[DFT (r2SCAN)] tetragonal Y2AgIn in P4/mmm: interband contribution to ε_2 at 0.5 eV = 21, interband contribution to ε_2 at 0.75 eV = 17, interband contribution to ε_2 at 1 eV = 22, interband contribution to ε_2 at 1.25 eV = 29, interband contribution to ε_2 at 1.5 eV = 26, interband contribution to ε_2 at 2 eV = 17
[DFT (r2SCAN)] tetragonal HfMnAl2 in P4/mmm: interband contribution to ε_2 at 0.5 eV = 64, interband contribution to ε_2 at 0.75 eV = 58, interband contribution to ε_2 at 1 eV = 43, interband contribution to ε_2 at 1.25 eV = 31, interband contribution to ε_2 at 1.5 eV = 24, interband contribution to ε_2 at 2 eV = 19
[DFT (r2SCAN)] Zr4Re2N in Fd-3m: interband contribution to ε_2 at 0.5 eV = 81, interband contribution to ε_2 at 0.75 eV = 60, interband contribution to ε_2 at 1 eV = 47, interband contribution to ε_2 at 1.25 eV = 35, interband contribution to ε_2 at 1.5 eV = 38, interband contribution to ε_2 at 2 eV = 29
[r²SCAN+rVV10] tetragonal Ag2SnSbSe4 in I4/mmm: interband contribution to ε_2 at 0.5 eV = 60, interband contribution to ε_2 at 0.75 eV = 36, interband contribution to ε_2 at 1 eV = 30, interband contribution to ε_2 at 1.25 eV = 28, interband contribution to ε_2 at 1.5 eV = 26, interband contribution to ε_2 at 2 eV = 19
[DFT (r2SCAN)] tetragonal Mg4In in I4/m: interband contribution to ε_2 at 3 eV = 3.9, interband contribution to ε_2 at 5 eV = 0.76
[DFT (r2SCAN)] tetragonal La2Pt4Ge3Bi in P-4m2: interband contribution to ε_2 at 0.5 eV = 68, interband contribution to ε_2 at 0.75 eV = 35, interband contribution to ε_2 at 1 eV = 26, interband contribution to ε_2 at 1.25 eV = 23, interband contribution to ε_2 at 1.5 eV = 21, interband contribution to ε_2 at 2 eV = 12
[DFT (r2SCAN)] orthorhombic LaCu5Si3 in Cmcm: interband contribution to ε_2 at 3 eV = 12, interband contribution to ε_2 at 5 eV = 8.8
[DFT (r2SCAN)] tetragonal Rh5PdGa4 in P4/mmm: interband contribution to ε_2 at 3 eV = 12, interband contribution to ε_2 at 5 eV = 5.3
[DFT (r2SCAN)] trigonal TiV3Al2C2 in P3m1: interband contribution to ε_2 at 3 eV = 17, interband contribution to ε_2 at 5 eV = 15
[DFT (r2SCAN)] Sr2Ag5Al3 in Ibam: interband contribution to ε_2 at 3 eV = 6.3, interband contribution to ε_2 at 5 eV = 3.6
[DFT (r2SCAN)] monoclinic TiPd3In in C2/c: interband contribution to ε_2 at 0.5 eV = 71, interband contribution to ε_2 at 0.75 eV = 55, interband contribution to ε_2 at 1 eV = 34, interband contribution to ε_2 at 1.25 eV = 29, interband contribution to ε_2 at 1.5 eV = 28, interband contribution to ε_2 at 2 eV = 22
[DFT (r2SCAN)] CaSc2Ni2 in P4/mbm: interband contribution to ε_2 at 0.5 eV = 96, interband contribution to ε_2 at 0.75 eV = 34, interband contribution to ε_2 at 1 eV = 25, interband contribution to ε_2 at 1.25 eV = 17, interband contribution to ε_2 at 1.5 eV = 17, interband contribution to ε_2 at 2 eV = 17
[DFT (r2SCAN)] tetragonal La2Fe2Al in P4/mbm: interband contribution to ε_2 at 0.5 eV = 72, interband contribution to ε_2 at 0.75 eV = 47, interband contribution to ε_2 at 1 eV = 40, interband contribution to ε_2 at 1.25 eV = 33, interband contribution to ε_2 at 1.5 eV = 31, interband contribution to ε_2 at 2 eV = 22
[DFT (r2SCAN)] hexagonal Zr5InBi3 in P6_3/mcm: interband contribution to ε_2 at 3 eV = 13, interband contribution to ε_2 at 5 eV = 14
[DFT (r2SCAN)] cubic CuZnGa in F-43m: interband contribution to ε_2 at 0.5 eV = 43, interband contribution to ε_2 at 0.75 eV = 33, interband contribution to ε_2 at 1 eV = 31, interband contribution to ε_2 at 1.25 eV = 12, interband contribution to ε_2 at 1.5 eV = 7.3, interband contribution to ε_2 at 2 eV = 7.6
[DFT (r2SCAN)] Ca5Cu2Ga in I4/mcm: interband contribution to ε_2 at 3 eV = 3.5, interband contribution to ε_2 at 5 eV = 3.5
[DFT (r2SCAN)] tetragonal Cr3AsN in I4/mcm: interband contribution to ε_2 at 0.5 eV = 34, interband contribution to ε_2 at 0.75 eV = 20, interband contribution to ε_2 at 1 eV = 27, interband contribution to ε_2 at 1.25 eV = 28, interband contribution to ε_2 at 1.5 eV = 23, interband contribution to ε_2 at 2 eV = 18
[DFT (r2SCAN)] tetragonal ThPd2Si2 in I4/mmm: interband contribution to ε_2 at 0.5 eV = 20, interband contribution to ε_2 at 0.75 eV = 29, interband contribution to ε_2 at 1 eV = 22, interband contribution to ε_2 at 1.25 eV = 17, interband contribution to ε_2 at 1.5 eV = 17, interband contribution to ε_2 at 2 eV = 16
[DFT (r2SCAN)] orthorhombic La5Ni6Al11 in Cmmm: interband contribution to ε_2 at 0.5 eV = 49, interband contribution to ε_2 at 0.75 eV = 44, interband contribution to ε_2 at 1 eV = 40, interband contribution to ε_2 at 1.25 eV = 40, interband contribution to ε_2 at 1.5 eV = 38, interband contribution to ε_2 at 2 eV = 23
[DFT (r2SCAN)] orthorhombic YCuGa2 in Cmmm: interband contribution to ε_2 at 0.5 eV = 34, interband contribution to ε_2 at 0.75 eV = 28, interband contribution to ε_2 at 1 eV = 21, interband contribution to ε_2 at 1.25 eV = 17, interband contribution to ε_2 at 1.5 eV = 13, interband contribution to ε_2 at 2 eV = 11
[DFT (r2SCAN)] cubic Mn2RhZn in F-43m: interband contribution to ε_2 at 3 eV = 19, interband contribution to ε_2 at 5 eV = 6.0
[r²SCAN+rVV10] trigonal Cs3Ag2HgCl9 in P-3m1: interband contribution to ε_2 at 0.5 eV = 20, interband contribution to ε_2 at 0.75 eV = 6.8, interband contribution to ε_2 at 1 eV = 2.2, interband contribution to ε_2 at 1.25 eV = 0.90, interband contribution to ε_2 at 1.5 eV = 1.4, interband contribution to ε_2 at 2 eV = 0.76
[DFT (r2SCAN)] orthorhombic ScPSe in Pnma: interband contribution to ε_2 at 0.5 eV = 4.1, interband contribution to ε_2 at 0.75 eV = 5.4, interband contribution to ε_2 at 1 eV = 5.2, interband contribution to ε_2 at 1.25 eV = 9.5, interband contribution to ε_2 at 1.5 eV = 9.4, interband contribution to ε_2 at 2 eV = 11
[DFT (r2SCAN)] monoclinic La2RuZn2 in C2/m: interband contribution to ε_2 at 0.5 eV = 74, interband contribution to ε_2 at 0.75 eV = 48, interband contribution to ε_2 at 1 eV = 38, interband contribution to ε_2 at 1.25 eV = 35, interband contribution to ε_2 at 1.5 eV = 29, interband contribution to ε_2 at 2 eV = 23
[DFT (r2SCAN)] hexagonal Zr3Ni2CuAl3 in P-62m: interband contribution to ε_2 at 0.5 eV = 31, interband contribution to ε_2 at 0.75 eV = 44, interband contribution to ε_2 at 1 eV = 34, interband contribution to ε_2 at 1.25 eV = 38, interband contribution to ε_2 at 1.5 eV = 31, interband contribution to ε_2 at 2 eV = 29
[DFT (r2SCAN)] La2MgAl2 in Cmmm: interband contribution to ε_2 at 3 eV = 11, interband contribution to ε_2 at 5 eV = 7.0
[DFT (r2SCAN)] hexagonal YbGaAl in P6_3/mmc: interband contribution to ε_2 at 0.5 eV = 79, interband contribution to ε_2 at 0.75 eV = 73, interband contribution to ε_2 at 1 eV = 38, interband contribution to ε_2 at 1.25 eV = 16, interband contribution to ε_2 at 1.5 eV = 9.1, interband contribution to ε_2 at 2 eV = 22
[DFT (r2SCAN)] rhombohedral ZnF3 in R-3c: interband contribution to ε_2 at 3 eV = 0.39, interband contribution to ε_2 at 5 eV = 0.17
[DFT (r2SCAN)] VWIr6 in P-6m2: interband contribution to ε_2 at 3 eV = 37, interband contribution to ε_2 at 5 eV = 13
[DFT (r2SCAN)] rhombohedral CaPd4CuGa2 in R-3m: interband contribution to ε_2 at 3 eV = 7.9, interband contribution to ε_2 at 5 eV = 5.6
[DFT (r2SCAN)] tetragonal FePd2Pt5 in I4/mmm: interband contribution to ε_2 at 0.5 eV = 123, interband contribution to ε_2 at 0.75 eV = 103, interband contribution to ε_2 at 1 eV = 82, interband contribution to ε_2 at 1.25 eV = 58, interband contribution to ε_2 at 1.5 eV = 43, interband contribution to ε_2 at 2 eV = 27
[DFT (r2SCAN)] Y6PN2S3 in C2/m: interband contribution to ε_2 at 3 eV = 2.8, interband contribution to ε_2 at 5 eV = 6.0